[HSE06] monoclinic tungsten trioxide (space group No. 14), Cu interstitial defect: ZPL (h⁺ capture at q = +1) = 2.45 eV, relaxation energy for hole capture in charge state +1 = 0.98 eV, luminescence peak if a centre of charge +1 captures a hole radiatively = 1.47 eV, emission linewidth at room temperature for hole capture by the +1 charge state = 0.64 eV
[r2SCAN+rVV10] C13H11CdNO7 (space group P-1): E above hull = 170 meV/atom, cohesion energy = 5.11 eV atom⁻¹, density = 2.20 g/cc
[r2SCAN] CrMnP2 (space group Pmn21): mean Bader charge on chromium atoms = 1.01 e, mean Bader charge on manganese atoms = 0.89 e, mean Bader charge on phosphorus atoms = -0.95 e
[rMS-RPBEl] MgCd2ZnSO3 (space group No. 6) (remark: doubtful: it includes the strain energy of another functional's geometry): E_form = -1.2 eV atom⁻¹